Simulation summary

Compound; Space group; Functional; Result
orthorhombic Zr₃WN₆; Cmc2₁, orthorhombic; r2SCAN; "vibrational free energy (50 K) 73 meV/atom; vibrational free energy (100 K) 72 meV/atom; vibrational free energy (200 K) 64 meV/atom; vibrational free energy (298 K) 49 meV/atom; vibrational free energy (600 K) -32 meV/atom; vibrational free energy (1000 K) -194 meV/atom"
rhombohedral Cu₂O₃; R3̄c, rhombohedral; r2SCAN; "vibrational free energy (50 K) 68 meV/atom; vibrational free energy (100 K) 67 meV/atom; vibrational free energy (200 K) 61 meV/atom; vibrational free energy (298 K) 48 meV/atom; vibrational free energy (600 K) -29 meV/atom; vibrational free energy (1000 K) -187 meV/atom"
monoclinic Ca₅ZnO₆; C2/m, monoclinic; r2SCAN; "vibrational free energy (50 K) 53 meV/atom; vibrational free energy (100 K) 51 meV/atom; vibrational free energy (200 K) 41 meV/atom; vibrational free energy (298 K) 22 meV/atom; vibrational free energy (600 K) -75 meV/atom; vibrational free energy (1000 K) -260 meV/atom"
trigonal Ba₃MnTa₂O₉; P3̄m1, trigonal; r2SCAN+U; "vibrational free energy (50 K) 54 meV/atom; vibrational free energy (100 K) 52 meV/atom; vibrational free energy (200 K) 39 meV/atom; vibrational free energy (298 K) 17 meV/atom; vibrational free energy (600 K) -87 meV/atom; vibrational free energy (1000 K) -283 meV/atom"
rhombohedral SnP₂Se₃S₃; R3, rhombohedral; r2SCAN+rVV10; "vibrational free energy (50 K) 41 meV/atom; vibrational free energy (100 K) 37 meV/atom; vibrational free energy (200 K) 19 meV/atom; vibrational free energy (600 K) -134 meV/atom; vibrational free energy (1000 K) -358 meV/atom"
monoclinic CaN; C2/m, monoclinic; r2SCAN; "vibrational free energy (50 K) 59 meV/atom; vibrational free energy (100 K) 57 meV/atom; vibrational free energy (200 K) 48 meV/atom; vibrational free energy (298 K) 29 meV/atom; vibrational free energy (600 K) -65 meV/atom; vibrational free energy (1000 K) -247 meV/atom"
orthorhombic ZnCO₃; Pnma, orthorhombic; r2SCAN; "vibrational free energy (50 K) 102 meV/atom; vibrational free energy (100 K) 101 meV/atom; vibrational free energy (200 K) 93 meV/atom; vibrational free energy (298 K) 79 meV/atom; vibrational free energy (600 K) 5 meV/atom; vibrational free energy (1000 K) -143 meV/atom"
monoclinic BaZn₂; C2/c, monoclinic; r2SCAN; "vibrational free energy (50 K) 15 meV/atom; vibrational free energy (100 K) 6 meV/atom; vibrational free energy (200 K) -26 meV/atom; vibrational free energy (298 K) -71 meV/atom; vibrational free energy (600 K) -252 meV/atom; vibrational free energy (1000 K) -553 meV/atom"